PtCaAs (space group P$\bar{6}$m2)
functional: r²SCAN
solar absorption efficiency of a flat surface: 49 %
localised surface plasmon Q factor (−ε$_{1}$/ε$_{2}$) for 633 nm light: 0.57
power reflection coefficient at 633 nm: 52 %
T$_{vis}$ (daylight, 10 nm thick film): 58 %

Zr$_{3}$KAsS$_{4}$ (space group P2/m)
functional: r²SCAN+rVV10
solar absorption efficiency of a flat surface: 66 %
localised surface plasmon Q factor (−ε$_{1}$/ε$_{2}$) for 633 nm light: 0.00
power reflection coefficient at 633 nm: 12 %
T$_{vis}$ (daylight, 10 nm thick film): 74 %
ΔR between polarizations at 633 nm: 4 points
principal plasma energy ratio ħω_p,mid/ħω_p,max: 0.92

CaAuGa (space group Pnma)
functional: r²SCAN
solar absorption efficiency of a flat surface: 40 %
localised surface plasmon Q factor (−ε$_{1}$/ε$_{2}$) for 633 nm light: 0.00
power reflection coefficient at 633 nm: 49 %
daylight transmission through a film of thickness 10 nm: 26 %

pyrite-type PdSe$_{2}$
functional: r²SCAN+rVV10
solar absorption efficiency of a flat surface: 46 %
localised surface plasmon Q factor (−ε$_{1}$/ε$_{2}$) for 633 nm light: 0.00
power reflection coefficient at 633 nm: 41 %
T$_{vis}$ (daylight, 10 nm thick film): 36 %
ΔR between polarizations at 633 nm: 0 points
imaginary part of the interband dielectric function averaged over 800–2500 nm: 31.3

MoBaN$_{2}$ (space group P4/nmm)
functional: r²SCAN
solar absorption efficiency of a flat surface: 61 %
T$_{vis}$ (daylight, 200 nm thick film): 0.0 %
principal plasma energy ratio ħω_p,mid/ħω_p,max: 0.97
power reflection coefficient at 555 nm: 32 %
localised surface plasmon Q factor (−ε$_{1}$/ε$_{2}$) for 555 nm light: 0.00
ΔR between polarizations at 555 nm: 10 points

PtCaSr (space group Pnma)
functional: r²SCAN
solar absorption efficiency of a flat surface: 43 %
localised surface plasmon Q factor (−ε$_{1}$/ε$_{2}$) for 633 nm light: 0.75
power reflection coefficient at 633 nm: 65 %
T$_{vis}$ (daylight, 10 nm thick film): 45 %
ΔR between polarizations at 633 nm: 7 points
imaginary part of the interband dielectric function averaged over 800–2500 nm: 31.7

ZrSiS (space group P4/nmm)
functional: r²SCAN
solar absorption efficiency of a flat surface: 54 %
localised surface plasmon Q factor (−ε$_{1}$/ε$_{2}$) for 633 nm light: 0.00
power reflection coefficient at 633 nm: 44 %

YTe2 (space group P4/nmm)
functional: r²SCAN
solar absorption efficiency of a flat surface: 53 %
localised surface plasmon Q factor (−ε$_{1}$/ε$_{2}$) for 633 nm light: 0.00
power reflection coefficient at 633 nm: 28 %